Simulation summary

- Rb3NpO4 (P2/c, No. 13): hybrid DFT (HSE06) theoretical direct gap E_g^dir 3.03 eV
- ZnBeSe2 (Pmn21, No. 31): hybrid DFT (HSE06) theoretical direct gap E_g^dir 3.37 eV, theoretical band gap with SOC 3.29 eV